Calculated properties

monoclinic C$_{18}$H$_{12}$N$_{2}$NiO$_{4}$ (No. 12) by r²SCAN+rVV10 -> unit cell volume 1576 Å³, number of atoms in the cell 148
hexagonal TlMoTe (No. 194) by r²SCAN+rVV10 -> unit cell volume (Z = 6) 481.7 Å³, volume per atom 26.76 Å³
ScMnRuH6 (F-43m) by DFT (r2SCAN) -> unit cell volume 288.0 Å³, number of formula units Z 4
cubic PrH$_{2}$ (No. 225) by HSE06+D3 -> unit cell volume (12 atoms) 163.6 Å³
ZrTeO4 (Cmmm) by DFT-PBEsol -> unit cell volume 161.9 Å³, number of atoms in the cell 12
rhombohedral Ca$_{4}$NiO$_{6}$ (No. 167) by PET-OMAD-S (machine-learned potential) -> unit cell volume (hexagonal axes) 780.2 Å³, number of atoms in the cell 66, volume per atom 11.82 Å³
tetragonal Ca$_{3}$Ag$_{2}$Si (No. 123) by DFT (r2SCAN) -> unit cell volume 145.2 Å³, number of atoms in the cell 6
monoclinic SrCaO$_{4}$ (No. 5) by DFT (r2SCAN) -> unit cell volume 167.4 Å³, number of formula units Z 2
triclinic C$_{9}$H$_{8}$BrNO (No. 2) by MACE-MPA-0+D3(BJ) (machine-learned potential) -> unit cell volume (Z = 2) 427.8 Å³
monoclinic Hf$_{2}$RuSi$_{2}$ (No. 12) by DFT-PBEsol -> unit cell volume (20 atoms) 324.2 Å³
CaTiS3 (P4mm) by SevenNet-0 (machine-learned potential) -> unit cell volume 119.1 Å³, number of formula units Z 1
BaSr2Nb3O9 (P4/mmm) by DFT-PBEsol -> unit cell volume (Z = 1) 197.7 Å³
orthorhombic BaCaCr$_{4}$O$_{8}$ (No. 36) by PBE+U -> unit cell volume (56 atoms) 767.2 Å³
tetragonal Ba$_{2}$Pd$_{4}$AgSn$_{3}$ (No. 115) by DFT (r2SCAN) -> unit cell volume 241.7 Å³, number of formula units Z 1
tetragonal La$_{2}$FeAlC (No. 123) by MACE-MPA-0 (machine-learned potential) -> unit cell volume 106.1 Å³, number of formula units Z 1
wurtzite CdSe by BLYP -> unit cell volume (Z = 2) 126.5 Å³